Within r2SCAN, LiRhSnZn [F-43m] is found to have an energy above hull of 12 meV/atom, a cohesive energy of 3.39 eV/atom, a states at Fermi level of 0.35 per eV per atom, an unenhanced Sommerfeld coefficient of 3.28 mJ/(mol K²), a density of 8.06 g/cm³ and a formation energy with spin-orbit coupling of -0.455 eV/atom.

Within r2SCAN, Cr₃Na₂Se₄Te₂ [C2/m] is found to have an energy above hull of 42 meV/atom, a cohesive energy of 3.35 eV/atom, a states at Fermi level of 0.25 per eV per atom, an unenhanced Sommerfeld coefficient of 6.5 mJ/(mol K²), a density of 4.94 g/cm³ and a formation energy with spin-orbit coupling of -0.867 eV/atom.

Ba2InSb2 [Cmc21] was studied in r2SCAN+rVV10, where its energy above hull equals 85 meV/atom, its cohesive energy equals 3.51 eV/atom, its states at Fermi level equals 0.31 per eV per atom, its unenhanced Sommerfeld coefficient equals 3.70 mJ/(mol K²), its density equals 5.29 g/cm³ and its formation energy with spin-orbit coupling equals -0.978 eV/atom.

Ge₂IrNi₅ [Pbam] was studied in r2SCAN, where its energy above hull equals 25 meV/atom, its cohesive energy equals 4.97 eV/atom, its states at Fermi level equals 0.56 per eV per atom, its unenhanced Sommerfeld coefficient equals 10.56 mJ/(mol K²), its density equals 11.21 g/cm³ and its formation energy with spin-orbit coupling equals -0.205 eV/atom.

BiPt₄Te₈ [R-3m] was studied in r2SCAN+rVV10, where its energy above hull equals 128 meV/atom, its cohesive energy equals 3.90 eV/atom, its states at Fermi level equals 0.36 per eV per atom, its unenhanced Sommerfeld coefficient equals 11.2 mJ/(mol K²), its density equals 8.56 g/cm³ and its formation energy with spin-orbit coupling equals -0.257 eV/atom.

Within r2SCAN, BaCa₄Zn₂ [Cmmm] is found to have an energy above hull of 81 meV/atom, a cohesive energy of 1.97 eV/atom, a states at Fermi level of 0.93 per eV per atom, an unenhanced Sommerfeld coefficient of 15.33 mJ/(mol K²) and a density of 2.84 g/cm³.

Within r2SCAN, RbMnTc2O8 [P-3] is found to have an energy above hull of 108 meV/atom, a cohesive energy of 5.00 eV/atom, a states at Fermi level of 0.46 per eV per atom, an unenhanced Sommerfeld coefficient of 13.0 mJ/(mol K²) and a density of 3.75 g/cm³.

AuCu₄Pt [Pmmm] was studied in r2SCAN, where its energy above hull equals 30 meV/atom, its cohesive energy equals 4.21 eV/atom, its states at Fermi level equals 0.29 per eV per atom, its unenhanced Sommerfeld coefficient equals 4.08 mJ/(mol K²), its density equals 13.53 g/cm³ and its formation energy with spin-orbit coupling equals -0.094 eV/atom.

Co₆Nb₂Ta₅ [R-3m] was studied in r2SCAN, where its energy above hull equals 47 meV/atom, its cohesive energy equals 6.37 eV/atom, its states at Fermi level equals 0.99 per eV per atom, its unenhanced Sommerfeld coefficient equals 30.3 mJ/(mol K²), its density equals 13.02 g/cm³ and its formation energy with spin-orbit coupling equals -0.140 eV/atom.

Ba₂CuPt [R3m] was studied in r2SCAN+rVV10, where its energy above hull equals 51 meV/atom, its cohesive energy equals 4.13 eV/atom, its states at Fermi level equals 0.98 per eV per atom, its unenhanced Sommerfeld coefficient equals 9.28 mJ/(mol K²), its density equals 6.17 g/cm³ and its formation energy with spin-orbit coupling equals -0.428 eV/atom.

Within r2SCAN, Pt₈Rh₂Zn [C2/m] is found to have an energy above hull of 18 meV/atom, a cohesive energy of 5.40 eV/atom, a states at Fermi level of 1.25 per eV per atom, an unenhanced Sommerfeld coefficient of 32.3 mJ/(mol K²), a density of 18.63 g/cm³ and a formation energy with spin-orbit coupling of -0.134 eV/atom.

Within r2SCAN, H₅La₂ [I4₁/amd] is found to have an energy above hull of 0.0 meV/atom, a cohesive energy of 3.51 eV/atom, a states at Fermi level of 0.17 per eV per atom, an unenhanced Sommerfeld coefficient of 2.80 mJ/(mol K²) and a density of 5.30 g/cm³.

Within r2SCAN, NSiTi₂ [P6₃/mmc] is found to have an energy above hull of 59 meV/atom, a cohesive energy of 6.02 eV/atom, a states at Fermi level of 0.32 per eV per atom, an unenhanced Sommerfeld coefficient of 3.04 mJ/(mol K²) and a density of 4.68 g/cm³.

Within r2SCAN, WMnP2 [P63/mmc] is found to have an energy above hull of 0.0 meV/atom, a cohesive energy of 5.01 eV/atom, a states at Fermi level of 0.43 per eV per atom, an unenhanced Sommerfeld coefficient of 4.04 mJ/(mol K²), a density of 8.94 g/cm³ and a formation energy with spin-orbit coupling of -0.498 eV/atom.

Ga₂NiV [P4/mmm] was studied in r2SCAN, where its energy above hull equals 85 meV/atom, its cohesive energy equals 4.04 eV/atom, its states at Fermi level equals 0.52 per eV per atom, its unenhanced Sommerfeld coefficient equals 4.92 mJ/(mol K²) and its density equals 7.97 g/cm³.

Within r2SCAN, Ca₂CdO₆Os [R3] is found to have an energy above hull of 22 meV/atom, a cohesive energy of 5.09 eV/atom, a states at Fermi level of 0.32 per eV per atom, an unenhanced Sommerfeld coefficient of 7.4 mJ/(mol K²), a density of 6.11 g/cm³ and a formation energy with spin-orbit coupling of -2.056 eV/atom.